First-principles data

| Formula | Space group | Case | Theory | κL [W/m·K] | kL (no isotope scattering) [W/m·K] | Polycrystalline lattice thermal conductivity (100 nm grain size) [W/m·K] | Lattice component of thermal diffusivity [mm²/s] | CV per unit volume [MJ/(m³ K)] | Anharmonic phonon linewidth as a percentage of phonon frequency (weighted by heat capacity) |
|---|---|---|---|---|---|---|---|---|---|
| Y2ScN3 | P-3m1 | at T = 600 K | r2SCAN | 5.7 | 5.7 | 4.8 | 2.0 | 2.89 | 5.0 |